Simulation summary

We ran r²SCAN on GaNi$_{15}$Ti$_{4}$ in P4/mmm, No. 123 and found that its Ti 3d electron count per atom (filled states) is 3.0, its normalized first moment of the occupied Ti 3d projected density of states about E$_{F}$ is -2.85 eV, its Ni 3d electron count per atom (filled states) is 8.9, its normalized first moment of the occupied Ni 3d projected density of states about E$_{F}$ is -2.13 eV, its Ga 4s electron count per atom (filled states) is 1.3 and its normalized first moment of the occupied Ga 4s projected density of states about E$_{F}$ is -7.43 eV.

When AgBiZr$_{6}$ in Fmmm, No. 69 is calculated with r²SCAN, the Zr 4d electron count per atom (filled states) is 3.1, the normalized first moment of the occupied Zr 4d projected density of states about E$_{F}$ is -1.22 eV, the Ag 4d electron count per atom (filled states) is 9.7, the normalized first moment of the occupied Ag 4d projected density of states about E$_{F}$ is -5.03 eV, the Bi 6s electron count per atom (filled states) is 1.6 and the normalized first moment of the occupied Bi 6s projected density of states about E$_{F}$ is -11.72 eV.

When K2Cd2PuTe4 in C2/m is calculated with r²SCAN+rVV10, the K 3p electron count per atom (filled states) is 6.0, the normalized first moment of the occupied K 3p projected density of states about E$_{F}$ is -15.91 eV, the Cd 4d electron count per atom (filled states) is 10, the normalized first moment of the occupied Cd 4d projected density of states about E$_{F}$ is -10.32 eV, the Pu 6d electron count per atom (filled states) is 1.9 and the Pu 5f electron count per atom (filled states) is 5.8.

When Rb2NaCaCl5 in Cmcm is calculated with r²SCAN+rVV10, the Rb 4p electron count per atom (filled states) is 6.0, the VBM-referenced center of mass of the occupied Rb 4p partial DOS is -8.43 eV, the Cl 3p electron count per atom (filled states) is 5.8 and the VBM-referenced center of mass of the occupied Cl 3p partial DOS is -1.10 eV.

We ran r²SCAN on Cu$_{3}$Y$_{3}$Zn$_{8}$ in Immm, No. 71 and found that its Y 4d electron count per atom (filled states) is 2.7, its normalized first moment of the occupied Y 4d projected density of states about E$_{F}$ is -2.21 eV, its Cu 3d electron count per atom (filled states) is 9.8, its normalized first moment of the occupied Cu 3d projected density of states about E$_{F}$ is -3.08 eV, its Zn 3d electron count per atom (filled states) is 9.9 and its normalized first moment of the occupied Zn 3d projected density of states about E$_{F}$ is -7.48 eV.

We ran r²SCAN on Li2AgP2O7 in C2/c and found that its Ag 4d electron count per atom (filled states) is 9.4, its VBM-referenced center of mass of the occupied Ag 4d partial DOS is -3.11 eV, its P 3p electron count per atom (filled states) is 1.1, its VBM-referenced center of mass of the occupied P 3p partial DOS is -5.80 eV, its O 2p electron count per atom (filled states) is 5.1 and its VBM-referenced center of mass of the occupied O 2p partial DOS is -3.52 eV.

When Sc2SbN in P4/nmm is calculated with r²SCAN, the N 2p electron count per atom (filled states) is 4.2 and the normalized first moment of the occupied N 2p projected density of states about E$_{F}$ is -3.90 eV.

When CsKSe$_{4}$U in Cmcm, No. 63 is calculated with r²SCAN+rVV10, the Cs 5p electron count per atom (filled states) is 6.0, the VBM-referenced center of mass of the occupied Cs 5p partial DOS is -7.89 eV, the K 3p electron count per atom (filled states) is 6.0, the VBM-referenced center of mass of the occupied K 3p partial DOS is -13.80 eV, the U 6d electron count per atom (filled states) is 3.0 and the U 5f electron count per atom (filled states) is 2.9.

When IrO$_{6}$SbSr in P$\bar{3}$1c, No. 163 is calculated with r²SCAN, the Ir 5d electron count per atom (filled states) is 6.3, the VBM-referenced center of mass of the occupied Ir 5d partial DOS is -4.51 eV, the Sb 5s electron count per atom (filled states) is 0.7, the VBM-referenced center of mass of the occupied Sb 5s partial DOS is -8.77 eV, the Sb 5p electron count per atom (filled states) is 1.0 and the VBM-referenced center of mass of the occupied Sb 5p partial DOS is -5.85 eV.

When LiAuBr4 in P21/c is calculated with r²SCAN+rVV10, the Au 5d electron count per atom (filled states) is 9.2, the VBM-referenced center of mass of the occupied Au 5d partial DOS is -3.79 eV, the Br 4p electron count per atom (filled states) is 5.4 and the VBM-referenced center of mass of the occupied Br 4p partial DOS is -1.75 eV.

When La2Pt4Sn3Sb in P-4m2 is calculated with r²SCAN, the Sb 5p electron count per atom (filled states) is 3.3 and the normalized first moment of the occupied Sb 5p projected density of states about E$_{F}$ is -4.24 eV.

When Cu$_{5}$Y$_{6}$Zn in Cmmm, No. 65 is calculated with r²SCAN, the Y 4d electron count per atom (filled states) is 2.3, the normalized first moment of the occupied Y 4d projected density of states about E$_{F}$ is -1.95 eV, the Cu 3d electron count per atom (filled states) is 9.7, the normalized first moment of the occupied Cu 3d projected density of states about E$_{F}$ is -3.15 eV, the Zn 3d electron count per atom (filled states) is 9.9 and the normalized first moment of the occupied Zn 3d projected density of states about E$_{F}$ is -7.30 eV.

We ran r²SCAN+rVV10 on Cl$_{2}$I$_{4}$PtRb$_{2}$ in C2/m, No. 12 and found that its Cl 3p electron count per atom (filled states) is 5.5 and its VBM-referenced center of mass of the occupied Cl 3p partial DOS is -2.69 eV.

We ran r²SCAN on AsCdPd$_{5}$ in P4/mmm, No. 123 and found that its As 4p electron count per atom (filled states) is 3.4 and its normalized first moment of the occupied As 4p projected density of states about E$_{F}$ is -4.80 eV.

When KO4H4F in Pbca is calculated with r²SCAN, the K 3p electron count per atom (filled states) is 6.0, the VBM-referenced center of mass of the occupied K 3p partial DOS is -10.81 eV, the O 2p electron count per atom (filled states) is 4.5, the VBM-referenced center of mass of the occupied O 2p partial DOS is -3.45 eV, the H 1s electron count per atom (filled states) is 0.3 and the VBM-referenced center of mass of the occupied H 1s partial DOS is -6.36 eV.

We ran r²SCAN+rVV10 on K$_{2}$Pa$_{2}$S$_{5}$ in Cmce, No. 64 and found that its K 3p electron count per atom (filled states) is 6.0, its VBM-referenced center of mass of the occupied K 3p partial DOS is -14.87 eV, its Pa 6d electron count per atom (filled states) is 2.5, its Pa 5f electron count per atom (filled states) is 1.7, its VBM-referenced center of mass of the occupied Pa 5f partial DOS is -1.89 eV and its S 3p electron count per atom (filled states) is 4.6.